DFT results

Task: estimate the r2SCAN result for Ti6IrPt [Pm-3].
Answer: permittivity at 633 nm (ε1) -8.5 and permittivity at 633 nm (ε2) 29

Task: estimate the r2SCAN+U result for Ba2WF8 [C2/m].
Answer: energy above hull 28 meV/atom and density 5.02 g/cm³